Simulation summary

monoclinic InGaAl4Bi2Sb4 (Cm) | revM11 | calculated bandgap 4.43 eV
monoclinic Rb3HgF6 (P2_1/c) | r²SCAN | average net Bader charge per Rb atom 0.91 e | average net Bader charge per Hg atom 1.59 e | average net Bader charge per F atom -0.72 e
trigonal Cd2Zn2SeTe3 (P3m1) | r²SCAN | electron band mass 0.11 m_e
orthorhombic KCeCoSe3 (Cmcm) | HSE | calculated min. direct gap 1.52 eV
Zr9C (Cmmm) | r²SCAN | magnetic moment 0.00 Bohr magnetons per atom
BaZnSi3O8 (P-1), holes | HSE06 + SOC (remark: The holes are so heavy that they may hop rather than move in bands, which the calculation assumes) | Seebeck coefficient S at T = 600 K and doping concentration 1e+18 cm⁻³ 806 μV K⁻¹ | Seebeck coefficient S at T = 600 K and doping concentration 1e+19 cm⁻³ 608 μV K⁻¹ | Seebeck coefficient S at T = 600 K and doping concentration 1e+20 cm⁻³ 409 μV K⁻¹ | Seebeck coefficient S at T = 600 K and doping concentration 1e+21 cm⁻³ 211 μV K⁻¹
cubic TaO(310) surface (Pm-3m) | r²SCAN | specific surface energy 2.10 J m⁻²
orthorhombic Ti2Ir3Pt3 (Pmmm) | r²SCAN | unscreened Drude plasma frequency ħω_p 4.92 eV | lowest bare plasma energy over all polarisations 4.30 eV | solar absorptance αs (opaque) 39 % | daylight transmission at 10 nm thickness 8 % | spectral width of the hyperbolic regime 0.00 eV | mean ε2 over 800–2500 nm (interband only, no Drude term) 26